{"compound": "In2AlN3", "space_group": "Imm2", "method": "SevenNet-l3i5+D3(BJ) (machine-learned potential)", "unit-cell volume (12 atoms) [Å³]": 165.5}
{"compound": "Rb2Au2Zr2PN3", "space_group": "Fmm2", "method": "PET-OMAD-S (machine-learned potential)", "unit-cell volume (40 atoms) [Å³]": 997.6}
{"compound": "GdTbO2S", "space_group": "P3m1", "method": "r2SCAN", "unit-cell volume (Z = 1) [Å³]": 84.50, "volume per atom [Å³]": 16.90}
{"compound": "HgPbSSe", "space_group": "Pmm2", "method": "LDA", "unit-cell volume (Z = 1) [Å³]": 121.9}
{"compound": "YSc4Mg2", "space_group": "Cmmm", "method": "r2SCAN", "unit-cell volume [Å³]": 360.1, "number of formula units Z": 2, "volume per atom [Å³]": 25.72}
{"compound": "Ru2PdNiSiGe3", "space_group": "Pm", "method": "r2SCAN", "unit-cell volume (Z = 1) [Å³]": 115.8}
{"compound": "Sr3Rh4As4", "space_group": "I-43m", "method": "r2SCAN", "unit-cell volume [Å³]": 460.0, "number of formula units Z": 2, "volume per atom [Å³]": 20.91}
{"compound": "Ag2In2SeS3", "space_group": "C2", "method": "r2SCAN+rVV10", "unit-cell volume [Å³]": 400.0, "number of formula units Z": 2}
{"compound": "tin disulfide (SnS2)", "space_group": "I-42d", "method": "r2SCAN", "unit-cell volume (12 atoms) [Å³]": 345.6, "volume per atom [Å³]": 28.80}
{"compound": "Cd2SSe", "space_group": "P3m1", "method": "PET-MAD-S 1.6 (machine-learned potential)", "unit-cell volume [Å³]": 216.2, "number of atoms in the cell": 8, "volume per atom [Å³]": 27.02}
{"compound": "Mn3Ge", "space_group": "Fm-3m", "method": "HISS", "unit-cell volume (Z = 4) [Å³]": 267.1}
{"compound": "ordered Sn0.5Ge0.5", "space_group": "P-3m1", "method": "r2SCAN+SOC", "unit-cell volume [Å³]": 116.0, "number of atoms in the cell": 4}
{"compound": "Ni3CuInBi", "space_group": "P-6m2", "method": "PET-OMat-S (machine-learned potential)", "unit-cell volume (Z = 1) [Å³]": 91.52}
{"compound": "Ra2CuGe2O7", "space_group": "P-42_1m", "method": "r2SCAN+U", "unit-cell volume [Å³]": 411.6, "number of formula units Z": 2}
{"compound": "ordered Ta0.5Nb0.5W0.5Mo0.5", "space_group": "P4mm", "method": "PET-MAD-S 1.6 (machine-learned potential)", "unit-cell volume [Å³]": 67.49, "number of atoms in the cell": 4}
{"compound": "Ga3BP4", "space_group": "P-4m2", "method": "MS0", "unit-cell volume (8 atoms) [Å³]": 142.8}
{"compound": "Bi2CoNiO6", "space_group": "P4mm", "method": "rev-vdW-DF2", "unit-cell volume (Z = 1) [Å³]": 116.1}
{"compound": "ScInSn", "space_group": "I4_1/amd", "method": "r2SCAN", "unit-cell volume (24 atoms) [Å³]": 551.0}
{"compound": "Pd2AlGe", "space_group": "P21/c", "method": "HSE06", "unit-cell volume (16 atoms) [Å³]": 249.6}
{"compound": "Mg6PtAg2", "space_group": "P-3m1", "method": "PET-OMat-S (machine-learned potential)", "unit-cell volume [Å³]": 172.4, "number of formula units Z": 1}
{"compound": "CeNiO3", "space_group": "R-3c", "method": "r2SCAN", "remark": "doubtful", "unit-cell volume (hexagonal axes, 30 atoms) [Å³]": 340.8}
{"compound": "ScAlN2", "space_group": "R-3m", "method": "PBE", "unit-cell volume (hexagonal axes) [Å³]": 120.0, "number of formula units Z": 3}
{"compound": "Ce3Co11B4", "space_group": "P6/mmm", "method": "r2SCAN", "unit-cell volume (18 atoms) [Å³]": 214.6}
{"compound": "SrHo2CuO5", "space_group": "Pnma", "method": "r2SCAN+U", "unit-cell volume (36 atoms) [Å³]": 469.8}